Simulation summary

[HSE06] ZnAu2F8 in No. 14, S at the F position (S_F), Wyckoff position 4e at (0.44, 0.7, 0.28): transition level ε(+/0) measured from the VBM = 1.65 eV, transition level ε(+/0) measured down from the CBM = 2.27 eV, transition level ε(0/−) measured from the VBM = 3.32 eV, transition level ε(0/−) measured down from the CBM = 0.60 eV